[r2SCAN+SOC] tetragonal HfMgZnZr (P4mm), (110) face, film thickness 8.7 Å: DOS near EF (about ±0.2 eV) = 0.832 states/eV per atom
[hybrid DFT (HSE06)] tetragonal GaO4V (I4_1/amd): theoretical VBM–CBM gap = 4.66 eV
[r2SCAN+rVV10] monoclinic C14H20N2O2S (P2_1): occupation n_2p per N atom = 4.0, occupied N 2p band center relative to the valence band maximum = -4.18 eV, occupation n_3p per S atom = 1.5, occupied S 3p band center relative to the valence band maximum = -6.92 eV
[DFT (r2SCAN)] monoclinic BiNa3O4 (P2/c), calculated at 300 K: heat-carrier mean free path (median) = 22 nm, median group velocity of heat-carrying phonons = 2.7 km s⁻¹, median lifetime of the phonons responsible for heat conduction = 8.2 ps
[DFT (r2SCAN)] Hf3Ir2Zn (P4/mmm): mean atoms-in-molecules (AIM) charge on Hf = 1.58 e, mean atoms-in-molecules (AIM) charge on Ir = -1.90 e, mean atoms-in-molecules (AIM) charge on Zn = -0.96 e
[DFT (r2SCAN)] rhombohedral Al4Co3 (R-3m): Curie point = 463 K, mean-field estimate of the ordering temperature = 708 K, Curie-Weiss temperature θCW = 666 K, spin-wave bandwidth = 794 meV
[DFT (r2SCAN)] CsTi5Se8 (C2/m): max. atomic-sphere spin moment ms = 0.73 Bohr magnetons
[r2SCAN+rVV10] tetragonal C12H12Ag2CoN8 (P-42_1c): occupation n_2p per N atom = 3.7, occupied N 2p band center relative to the valence band maximum = -5.06 eV, occupation n_1s per H atom = 0.7, occupied H 1s band center relative to the valence band maximum = -7.12 eV